{"formula": "orthorhombic BaNiSn₃", "sg": "Pmn2₁", "xc": "r2SCAN", "volume [Å³ per atom]": 27}
{"formula": "tetragonal PbCuF₄", "sg": "I4/mcm", "xc": "r2SCAN+U", "electrons per atom (filled shells, Pb 6s)": 1.9, "band centre from the valence band top (filled shells, Pb 6s) [eV]": -4.44, "electrons per atom (filled shells, Pb 6p)": 0.6, "band centre from the valence band top (filled shells, Pb 6p) [eV]": -3.77, "electrons per atom (filled shells, Cu 3d)": 9.1, "band centre from the valence band top (filled shells, Cu 3d) [eV]": -3.23}
{"formula": "monoclinic BaMg₂Si₂O₇", "sg": "C2/c", "xc": "r2SCAN", "electron effective mass [electron masses]": 0.44}
{"formula": "orthorhombic Mn₅Ga₃Ge₂", "sg": "Cmcm", "xc": "r2SCAN", "elastic constant (C11) [GPa]": 145, "elastic constant (C12) [GPa]": 18.4, "elastic constant (C13) [GPa]": 53.2, "elastic constant (C22) [GPa]": 125, "elastic constant (C23) [GPa]": 22.5, "elastic constant (C33) [GPa]": 110}
{"formula": "ZrSnPtSe6", "sg": "Cm", "xc": "r2SCAN+D3(BJ)", "calculated band gap [eV]": 0.9}
{"formula": "Rb2Mg5As4", "sg": "Cmcm", "case": "Ge on As's site, site 8f at 0 0.27 0.1", "xc": "DD-RSH-CAM", "transition level above valence band (+1/0) [eV]": 0.47, "transition level below conduction band (+1/0) [eV]": 1.94, "transition level above valence band (0/-1) [eV]": 0.98, "transition level below conduction band (0/-1) [eV]": 1.43}
{"formula": "triclinic nickel dichromate", "sg": "P-1", "xc": "r2SCAN+U", "remark": "the magnetic order is undecided", "magnetic moment [μB per atom]": 0.0}
{"formula": "tetragonal Ag₉Pt", "sg": "P4/mmm", "xc": "PET-OMat-S (machine-learned potential)", "lowest optical phonon at the zone centre (negative if imaginary) [cm⁻¹]": 27.99}